Simulation summary

| Compound | Space group | Method | Calculated DD-RSH-CAM E$_{g}$(min. direct) − E$_{g}$(fundamental) [eV] |
|---|---|---|---|
| monoclinic AlGaO$_{3}$ | - | DD-RSH-CAM with spin-orbit coupling | 0.05 |
| In$_{2}$CaS$_{4}$ | #74 | DD-RSH-CAM with spin-orbit coupling | 0.00 |